With Meep, on r2SCAN with the gap of HSE06, we obtain for π-ErBO₃ (gap: HSE06, wavelength: 193, period: 100, width: 30, height: 118) an ER of the wire-grid polarizer (WGP) at 193 nm of 0.3 dB and a transmittance of the wire-grid polariser at a wavelength of 193 nm of 100 %.
Calculations on AlN (F4̄3m) with Meep, on r2SCAN with the gap of HSE06 yield an ER of the wire-grid polarizer (WGP) at 193 nm of 7.1 dB and a transmittance of the wire-grid polariser at a wavelength of 193 nm of 52 %.
With Meep, on r2SCAN with the gap of HSE06, we obtain for AgCuVO4 (Pnma) an ER of the wire-grid polarizer (WGP) at 193 nm of 35.6 dB and a transmittance of the wire-grid polariser at a wavelength of 193 nm of 24 %.